We ran r²SCAN on Al2CO (space group R-3m, No. 166) and found that its n-type DOS effective mass is 0.32 mₑ, its effective density of states for electrons at room temperature is 4.6e+18 cm^-3, its energy separation to the next conduction band is 2.17 eV, its m_h is 1.1 mₑ, its m_h* (DOS) is 3.4 mₑ and its effective density of states for holes at room temperature is 1.6e+20 cm^-3.
When CrAgTlCl6 (space group C2, No. 5) is calculated with r²SCAN+U+rVV10, the n-type DOS effective mass is 11 mₑ, the effective density of states for electrons at room temperature is 9.7e+20 cm^-3, the energy of the next same-spin conduction band above the lowest conduction band is 1.69 eV, the m_h is 2.2 mₑ, the m_h* (DOS) is 2.5 mₑ and the effective density of states for holes at room temperature is 9.7e+19 cm^-3.
When WMo2Se2S4 (space group P3m1) is calculated with r²SCAN+rVV10, the n-type DOS effective mass is 2.0 mₑ, the effective density of states for electrons at room temperature is 7.2e+19 cm^-3, the energy separation to the next conduction band is 0.02 eV, the m_h is 0.79 mₑ, the m_h* (DOS) is 1.7 mₑ and the effective density of states for holes at room temperature is 5.5e+19 cm^-3.
When CoAu3(NH3)6(CN)6·2H2O (space group P-1, No. 2) is calculated with r²SCAN+rVV10, the n-type DOS effective mass is 4.2 mₑ, the effective density of states for electrons at room temperature is 2.2e+20 cm^-3, the energy separation to the next conduction band is 0.06 eV, the m_h is 3.8 mₑ, the m_h* (DOS) is 4.2 mₑ and the effective density of states for holes at room temperature is 2.2e+20 cm^-3.
We ran r²SCAN+U on BaSr2CoF8 (space group P2/m) and found that its n-type DOS effective mass is 22 mₑ, its effective density of states for electrons at room temperature is 2.5e+21 cm^-3, its energy of the next same-spin conduction band above the lowest conduction band is 0.57 eV, its m_h* (DOS) is 35 mₑ, its effective density of states for holes at room temperature is 5.3e+21 cm^-3 and its VB1–VB2 splitting in the spin channel of the VBM is 0.00 eV.
We ran r²SCAN on Be2LiKAs2 (space group P-3m1, No. 164) and found that its n-type DOS effective mass is 2.4 mₑ, its effective density of states for electrons at room temperature is 9.4e+19 cm^-3, its energy separation to the next conduction band is 0.70 eV, its m_h is 0.53 mₑ, its m_h* (DOS) is 1.5 mₑ and its effective density of states for holes at room temperature is 4.4e+19 cm^-3.
When VInBr3 (space group Pnma, No. 62) is calculated with r²SCAN+U+rVV10, the n-type DOS effective mass is 1.4 mₑ, the effective density of states for electrons at room temperature is 4e+19 cm^-3, the energy of the next same-spin conduction band above the lowest conduction band is 0.00 eV, the m_h is 1.8 mₑ, the m_h* (DOS) is 1.8 mₑ and the effective density of states for holes at room temperature is 6.1e+19 cm^-3.
When TaLaN2S (space group P4mm, No. 99) is calculated with r²SCAN, the n-type DOS effective mass is 0.79 mₑ, the effective density of states for electrons at room temperature is 1.8e+19 cm^-3, the energy separation to the next conduction band is 1.63 eV, the m_h is 1.7 mₑ, the m_h* (DOS) is 4.2 mₑ and the effective density of states for holes at room temperature is 2.2e+20 cm^-3.
We ran r²SCAN+U on MnNb3P6O24 (space group P1, No. 1) and found that its n-type DOS effective mass is 3.9 mₑ, its effective density of states for electrons at room temperature is 1.9e+20 cm^-3, its energy of the next same-spin conduction band above the lowest conduction band is 0.92 eV, its energy distance to the bottom of the conduction band of opposite spin is 1.01 eV, its m_h is 6.9 mₑ and its m_h* (DOS) is 6.7 mₑ.
We ran r²SCAN+rVV10 on C13H14N2O4S2 (space group P21, No. 4) and found that its n-type DOS effective mass is 5.2 mₑ, its effective density of states for electrons at room temperature is 3e+20 cm^-3, its energy separation to the next conduction band is 0.00 eV, its m_h is 4.4 mₑ, its m_h* (DOS) is 9.2 mₑ and its effective density of states for holes at room temperature is 7e+20 cm^-3.
We ran r²SCAN+rVV10 on Rb2BeGeCl6 (space group R3m) and found that its n-type DOS effective mass is 0.96 mₑ, its effective density of states for electrons at room temperature is 2.3e+19 cm^-3, its energy separation to the next conduction band is 1.10 eV, its m_h is 2.7 mₑ, its m_h* (DOS) is 9.8 mₑ and its effective density of states for holes at room temperature is 7.7e+20 cm^-3.
When LaTeCl (space group P4/nmm, No. 129) is calculated with r²SCAN+rVV10, the n-type DOS effective mass is 0.47 mₑ, the effective density of states for electrons at room temperature is 8e+18 cm^-3, the energy separation to the next conduction band is 0.96 eV, the m_h is 0.97 mₑ, the m_h* (DOS) is 1.2 mₑ and the effective density of states for holes at room temperature is 3.2e+19 cm^-3.